- tetragonal Sc$_{2}$MgCo$_{5}$B$_{2}$ (P4/mbm): r²SCAN unit cell volume (Z = 2) 231.0 Å³
- rhombohedral HfTiN$_{2}$ (R$\bar{3}$m): r²SCAN unit cell volume (hexagonal axes) 127.3 Å³, number of atoms in the cell 12
- SnSTe (P21/c): rev-vdW-DF2 unit cell volume (12 atoms) 387.3 Å³, volume per atom 32.27 Å³
- monoclinic MnRh$_{2}$ (C2/m): SevenNet-0 (machine-learned potential) (remark: not the ground state) unit cell volume (Z = 4) 165.8 Å³, volume per atom 13.82 Å³
- cubic Nb$_{2}$CrMn (Fm$\bar{3}$m): vdW-DF-C09 unit cell volume 227.1 Å³, number of formula units Z 4
- trigonal ZrTi$_{2}$N$_{3}$ (P$\bar{3}$m1): PBEsol unit cell volume (Z = 1) 60.77 Å³, volume per atom 10.13 Å³
- rhombohedral CdTlP$_{3}$O$_{6}$ (R3): PBEsol unit cell volume (hexagonal axes) 559.0 Å³, number of atoms in the cell 33
- trigonal GeSi$_{2}$ (P3m1): PBEsol unit cell volume (Z = 2) 125.0 Å³
- trigonal YInN$_{2}$ (P3m1): RPBE unit cell volume 69.84 Å³, number of atoms in the cell 4, volume per atom 17.46 Å³
- monoclinic Fr$_{2}$NaLi$_{3}$P$_{2}$ (Pm): r²SCAN unit cell volume 220.8 Å³, number of formula units Z 1
- CrSnTaO6 (P-31c): r2SCAN+U unit cell volume (Z = 2) 200.7 Å³, volume per atom 11.15 Å³
- Zr3Pt2AuAl3 (P-62m): r²SCAN unit cell volume (9 atoms) 162.3 Å³
- rhombohedral Zr$_{7}$Ni$_{6}$ (R$\bar{3}$m): PBEsol unit cell volume (hexagonal axes) 622.9 Å³, number of formula units Z 3
- Sr2LaZn9 (R-3m): r²SCAN unit cell volume (hexagonal axes, 36 atoms) 718.2 Å³
- rhombohedral Mg$_{2}$CaHgO$_{4}$ (R3m): PBE unit cell volume (hexagonal axes, 24 atoms) 289.2 Å³, volume per atom 12.05 Å³
- monoclinic GeMo$_{2}$Si$_{3}$N$_{8}$ (Pm): r²SCAN unit cell volume 151.6 Å³, number of formula units Z 1
- triclinic Na$_{2}$W$_{4}$O$_{13}$ (sodium tetratungstate) (P$\bar{1}$): r²SCAN unit cell volume (Z = 2) 500.8 Å³
- trigonal BaCaMgP$_{2}$ (P3m1): r²SCAN unit cell volume 140.7 Å³, number of formula units Z 1
- monoclinic Na$_{2}$YMoF$_{8}$ (P2/m): r2SCAN+U unit cell volume (12 atoms) 154.6 Å³, volume per atom 12.88 Å³
- In2Ga3Al2Sb7 (R3m): r²SCAN unit cell volume (hexagonal axes, 42 atoms) 1296 Å³
- hexagonal VRe$_{2}$N$_{2}$ (P6$_{3}$/mmc): r²SCAN unit cell volume (10 atoms) 102.6 Å³
- orthorhombic RbKCdSn (Amm2): r²SCAN unit cell volume 639.2 Å³, number of atoms in the cell 16
- orthorhombic Mg$_{2}$Cu (Fddd): r²SCAN unit cell volume 848.1 Å³, number of atoms in the cell 48, volume per atom 17.67 Å³
- Hg4Zn4SeSTe6 (P1): PBEsol unit cell volume (16 atoms) 468.6 Å³, volume per atom 29.29 Å³